Calculated properties

At the r2SCAN, on the structure from HSE06 level, Na3Li3Lu4O9 (P21/m) shows an ε∞ (r2SCAN) of 3.36.
According to r2SCAN, on the structure from HSEsol, ordered In0.25Al0.75Sb (P-43m) has an ε∞ (r2SCAN) of 10.84.